DFT results

ZB GaAs, gallium-site tin next to arsenic-site silicon by HSE06 (remark: shallow levels aren't counted) => sole stable charge state q 0 e
double perovskite K$_{2}$NaAlH$_{6}$ by r2SCAN => energy above hull (E$_{hull}$) 0.0 meV/atom, cohesive energy of the solid 2.38 eV per atom, volumetric mass density 1.71 g cm⁻³
Sr5Al5Bi (P-6m2) by r2SCAN => ε′(633 nm) -3.2, imaginary relative permittivity (2nk) at 633 nm 19
BaCuGa (No. 198) by r2SCAN => perceptual lightness L* 80, a* coordinate in CIELAB color space -2, CIELAB b* 2, CIE 1976 a,b chroma 3
defect chalcopyrite CdIn2Te4 (I-4) by r2SCAN => volumetric mass density 5.56 g cm⁻³, formation energy with respect to competing phases -18 meV/atom, cohesive energy of the solid 2.64 eV per atom; vs experiment: density = 5.8 g/cm³
half-Heusler TiIrSb by r2SCAN (remark: signs depend on the cell's orientation) => d14 coefficient -12.7 pC/N
RbInH$_{2}$ (No. 63) by r2SCAN => ΔE$_{f}$ -0.24 eV per atom
MnPtCuGa (No. 216) by r2SCAN => modulus of elasticity in shear 25.8 GPa, elastic modulus (E) 73.4 GPa, Poisson ratio (ν) 0.42, volumetric mass density 11.4 g cm⁻³, bulk modulus of elasticity 156 GPa, universal anisotropic index 72
Mg$_{3}$Ag$_{3}$Zn$_{2}$(100) surface (No. 71), 6.7 Å thin film by PBEsol => WF 3.51 eV
MgO (No. 136) by DD-PBE0 => calculated band-gap energy 6.70 eV; vs experiment: MgO (rocksalt, Fm-3m): band gap = 7.5 eV (approximate value)
TiCoPtGa (I-4m2), at 4 GPa by HSE06 => wavenumber of the lowest-lying optical phonon at the Brillouin zone centre (negative if imaginary) 148.6 cm-1
Ta$_{3}$Ru$_{5}$ (No. 55) by r2SCAN => unscreened plasma frequency 3.32 eV, √⟨v_F²⟩ 4.51 ×10⁵ m/s, resistivity–mean free path product (ρλ) 21.5 ×10⁻¹⁶ Ω m², ħω_p,min 2.59 eV, ω$_{p}$,max 3.72 eV, best-axis ρλ 17.3 ×10⁻¹⁶ Ω m²